Cr5Al8 (R3m) by r2SCAN meta-GGA -> electronic density of states at the Fermi level N(E_F) 0.28 per eV per atom
HfPdIn (P-62m) by r2SCAN meta-GGA -> electronic density of states at the Fermi level N(E_F) 0.37 per eV per atom
Cu3Si (Cmmm) by r2SCAN meta-GGA -> electronic density of states at the Fermi level N(E_F) 0.27 per eV per atom
Ca3PdAg3 (C2/m) by r2SCAN meta-GGA -> electronic density of states at the Fermi level N(E_F) 0.39 per eV per atom
Zn3PtRh2Y3 (P-62m) by r2SCAN meta-GGA -> electronic density of states at the Fermi level N(E_F) 0.61 per eV per atom
In2ZnPt2 (Immm) by r2SCAN meta-GGA -> electronic density of states at the Fermi level N(E_F) 0.30 per eV per atom
Zn11HfMg (C2/m) by r2SCAN meta-GGA -> electronic density of states at the Fermi level N(E_F) 0.22 per eV per atom
Pt8Mn (Immm) by r2SCAN meta-GGA -> electronic density of states at the Fermi level N(E_F) 1.10 per eV per atom
IrO2F (Cc) by r2SCAN meta-GGA -> electronic density of states at the Fermi level N(E_F) 0.14 per eV per atom
AlCo2Ho6 (Immm) by r2SCAN meta-GGA -> electronic density of states at the Fermi level N(E_F) 0.63 per eV per atom
Zn3Cr4Y2C3 (C2/c) by r2SCAN meta-GGA -> electronic density of states at the Fermi level N(E_F) 0.38 per eV per atom
ordered NiIn0.5Ga0.5 (P4/mmm) by r2SCAN meta-GGA -> electronic density of states at the Fermi level N(E_F) 0.42 per eV per atom
In6IrSr2 (P-3m1) by r2SCAN meta-GGA -> electronic density of states at the Fermi level N(E_F) 0.43 per eV per atom
Y3CuGa12 (P4/mmm) by r2SCAN meta-GGA -> electronic density of states at the Fermi level N(E_F) 0.28 per eV per atom
In3Sb (Pmmm) by r2SCAN+rVV10 -> electronic density of states at the Fermi level N(E_F) 0.38 per eV per atom
Sc6InAs2Se3 (C2/m) by r2SCAN meta-GGA -> electronic density of states at the Fermi level N(E_F) 0.34 per eV per atom
Cu5ZnGa2 (I4/mmm) by r2SCAN meta-GGA -> electronic density of states at the Fermi level N(E_F) 0.24 per eV per atom
TiHfCuS4 (Imma) by r2SCAN meta-GGA -> electronic density of states at the Fermi level N(E_F) 0.33 per eV per atom
AmAg5Ba2S6 (C2/m) by r2SCAN meta-GGA -> electronic density of states at the Fermi level N(E_F) 0.15 per eV per atom
Ti9Te16 (P2/m) by r2SCAN+rVV10 -> electronic density of states at the Fermi level N(E_F) 0.51 per eV per atom
CoPd2Te6 (C2/m) by r2SCAN+rVV10 -> electronic density of states at the Fermi level N(E_F) 0.33 per eV per atom
ordered CaPd2Ge0.5Si1.5 (P-4m2) by r2SCAN meta-GGA -> electronic density of states at the Fermi level N(E_F) 0.43 per eV per atom
Co2MoNb3 (Fmm2) by r2SCAN meta-GGA -> electronic density of states at the Fermi level N(E_F) 0.80 per eV per atom
GaPd3Mn2 (Cmmm) by r2SCAN meta-GGA -> electronic density of states at the Fermi level N(E_F) 0.36 per eV per atom